Calculated properties

IrO<sub>6</sub>Sr<sub>2</sub>Ti in Fm-3m
functional: r²SCAN
position of the highest-frequency peak in the oxygen NQR spectrum: 1.50 MHz

Br<sub>6</sub>Cs<sub>2</sub>NaU in Fm-3m
functional: r2SCAN+U
position of the highest-frequency peak in the bromine NQR spectrum: 23.3 MHz

ordered Mg<sub>0.25</sub>Cd<sub>0.75</sub>O in P-43m
functional: r²SCAN
position of the highest-frequency peak in the oxygen NQR spectrum: 0.339 MHz